Computed values

[r²SCAN+D3(BJ)] triclinic C34H20F4O2 (space group P-1), P = 4.5 GPa: longest distance from C to its first shell of neighbours = 1.444 Å, change in volume = -15.91 %
[DFT (r2SCAN)] orthorhombic V3C2N (space group Immm), (001) in-plane biaxial strain of +0.5%: longest distance from C to its first shell of neighbours = 2.071 Å, strain normal to the (001) plane = -0.305 %